r2SCAN run on orthorhombic Ca4Ti3O10 (Pbca) finished: heat capacity C_v at 50 K = 37 J/(mol K), heat capacity C_v at 100 K = 129 J/(mol K), heat capacity C_v at 200 K = 267 J/(mol K), heat capacity C_v at 298 K = 333 J/(mol K), heat capacity C_v at 600 K = 396 J/(mol K), heat capacity C_v at 1000 K = 413 J/(mol K) [measured: heat capacity = 337.76 J/(mol K) (298 K)]
r2SCAN run on triclinic InPO4·H2O (P-1) finished: heat capacity C_v at 50 K = 20.7 J/(mol K), heat capacity C_v at 100 K = 54.0 J/(mol K), heat capacity C_v at 200 K = 100.8 J/(mol K), heat capacity C_v at 298 K = 131.4 J/(mol K), heat capacity C_v at 600 K = 176.4 J/(mol K), heat capacity C_v at 1000 K = 197.1 J/(mol K)
r2SCAN+rVV10 run on tetragonal Ba5Bi2O2 (P4/mmm) finished: heat capacity C_v at 50 K = 125.1 J/(mol K), heat capacity C_v at 100 K = 178.2 J/(mol K), heat capacity C_v at 200 K = 208.8 J/(mol K), heat capacity C_v at 298 K = 216.9 J/(mol K), heat capacity C_v at 600 K = 222.3 J/(mol K), heat capacity C_v at 1000 K = 224.1 J/(mol K)
r2SCAN+U run on orthorhombic MnGeO4 (Cmmm) finished: heat capacity C_v at 50 K = 4.8 J/(mol K), heat capacity C_v at 100 K = 27.0 J/(mol K), heat capacity C_v at 200 K = 73.2 J/(mol K), heat capacity C_v at 298 K = 102.0 J/(mol K), heat capacity C_v at 600 K = 134.4 J/(mol K), heat capacity C_v at 1000 K = 144.0 J/(mol K)
r2SCAN+U run on triclinic Ni6O7 (P-1) finished: heat capacity C_v at 50 K = 20 J/(mol K), heat capacity C_v at 100 K = 86 J/(mol K), heat capacity C_v at 200 K = 198 J/(mol K), heat capacity C_v at 298 K = 254 J/(mol K), heat capacity C_v at 600 K = 304 J/(mol K), heat capacity C_v at 1000 K = 316 J/(mol K)
r2SCAN run on monoclinic CsHSO4 (P2_1/c) finished: heat capacity C_v at 50 K = 46.9 J/(mol K), heat capacity C_v at 100 K = 66.5 J/(mol K), heat capacity C_v at 200 K = 88.9 J/(mol K), heat capacity C_v at 298 K = 107.1 J/(mol K), heat capacity C_v at 600 K = 140.7 J/(mol K), heat capacity C_v at 1000 K = 157.5 J/(mol K)
r2SCAN run on monoclinic SrZrSi2O7 (P2_1/c) finished: heat capacity C_v at 50 K = 29 J/(mol K), heat capacity C_v at 100 K = 78 J/(mol K), heat capacity C_v at 200 K = 146 J/(mol K), heat capacity C_v at 298 K = 187 J/(mol K), heat capacity C_v at 600 K = 242 J/(mol K), heat capacity C_v at 1000 K = 262 J/(mol K)
r2SCAN run on tetragonal Mn2Au (I4/mmm) finished: heat capacity C_v at 50 K = 24.3 J/(mol K), heat capacity C_v at 100 K = 50.7 J/(mol K), heat capacity C_v at 200 K = 67.2 J/(mol K), heat capacity C_v at 298 K = 71.1 J/(mol K), heat capacity C_v at 600 K = 73.8 J/(mol K), heat capacity C_v at 1000 K = 74.4 J/(mol K)
r2SCAN+U run on trigonal LaCr(PO4)2 (P-3) finished: heat capacity C_v at 50 K = 31 J/(mol K), heat capacity C_v at 100 K = 80 J/(mol K), heat capacity C_v at 200 K = 151 J/(mol K), heat capacity C_v at 298 K = 196 J/(mol K), heat capacity C_v at 600 K = 258 J/(mol K), heat capacity C_v at 1000 K = 282 J/(mol K)
r2SCAN run on rhombohedral Tm6ReO12 (R-3) finished: heat capacity C_v at 50 K = 74 J/(mol K), heat capacity C_v at 100 K = 171 J/(mol K), heat capacity C_v at 200 K = 304 J/(mol K), heat capacity C_v at 298 K = 374 J/(mol K), heat capacity C_v at 600 K = 445 J/(mol K), heat capacity C_v at 1000 K = 462 J/(mol K)
r2SCAN run on Rb2B12H12 (Fm-3) finished: heat capacity C_v at 50 K = 65 J/(mol K), heat capacity C_v at 100 K = 91 J/(mol K), heat capacity C_v at 200 K = 151 J/(mol K), heat capacity C_v at 298 K = 247 J/(mol K), heat capacity C_v at 600 K = 434 J/(mol K), heat capacity C_v at 1000 K = 536 J/(mol K)
r2SCAN run on trigonal SrAl2H2 (P-3m1) finished: heat capacity C_v at 50 K = 20.0 J/(mol K), heat capacity C_v at 100 K = 43.5 J/(mol K), heat capacity C_v at 200 K = 68.5 J/(mol K), heat capacity C_v at 298 K = 84.0 J/(mol K), heat capacity C_v at 600 K = 106.5 J/(mol K), heat capacity C_v at 1000 K = 116.5 J/(mol K)
r2SCAN run on stannite Cu2MnSnS4 (I-42m) finished: heat capacity C_v at 50 K = 58.4 J/(mol K), heat capacity C_v at 100 K = 112.0 J/(mol K), heat capacity C_v at 200 K = 165.6 J/(mol K), heat capacity C_v at 298 K = 182.4 J/(mol K), heat capacity C_v at 600 K = 195.2 J/(mol K), heat capacity C_v at 1000 K = 197.6 J/(mol K)
r2SCAN run on trigonal Cu2ScGaO4 (P-3m1) finished: heat capacity C_v at 50 K = 31.2 J/(mol K), heat capacity C_v at 100 K = 68.8 J/(mol K), heat capacity C_v at 200 K = 124.8 J/(mol K), heat capacity C_v at 298 K = 155.2 J/(mol K), heat capacity C_v at 600 K = 186.4 J/(mol K), heat capacity C_v at 1000 K = 194.4 J/(mol K)
r2SCAN+rVV10 run on monoclinic NiS6F2 (C2/m) finished: heat capacity C_v at 50 K = 49.5 J/(mol K), heat capacity C_v at 100 K = 103.5 J/(mol K), heat capacity C_v at 200 K = 164.7 J/(mol K), heat capacity C_v at 298 K = 191.7 J/(mol K), heat capacity C_v at 600 K = 215.1 J/(mol K), heat capacity C_v at 1000 K = 220.5 J/(mol K)
r2SCAN run on CaTa4O11 (P6322) finished: heat capacity C_v at 50 K = 46 J/(mol K), heat capacity C_v at 100 K = 125 J/(mol K), heat capacity C_v at 200 K = 238 J/(mol K), heat capacity C_v at 298 K = 299 J/(mol K), heat capacity C_v at 600 K = 366 J/(mol K), heat capacity C_v at 1000 K = 387 J/(mol K)